crystal; space group; case; theory; remark; result
tetragonal Ag2CaO4; I41/a, no. 88; Ag interstitial (Ag_i); r2SCAN with HSE06 band edges; further charges may be stable; "zero phonon line (hole capture at charge +1) 1.30 eV; relaxation energy (hole capture at charge +1) 0.27 eV; mean phonon energy (hole capture at charge +1) 43 meV; lower bound on the Huang Rhys factor (hole capture at charge +1) 6.3; classical barrier to nonradiative capture (hole capture at charge +1) 0.98 eV; emission peak if radiative (hole capture at charge +1) 1.03 eV"
4H-SiC; -; Zn atom occupying a C lattice site (ZnC), 2b position, fractional coordinates 1/3, 2/3, 0.44; HSE06 hybrid DFT; further charges may be stable; "zero phonon line (hole capture at charge 0) 1.65 eV; relaxation energy (hole capture at charge 0) 0.32 eV; mean phonon energy (hole capture at charge 0) 81 meV; lower bound on the Huang Rhys factor (hole capture at charge 0) 4.0; classical barrier to nonradiative capture (hole capture at charge 0) 1.36 eV; emission peak if radiative (hole capture at charge 0) 1.32 eV"